First-principles data

Ca2Mn2O5 (Cm, no. 8); r2SCAN+U; magnetisation μ_0M: 0.84 T; DOS spin polarization at E_F: 100 %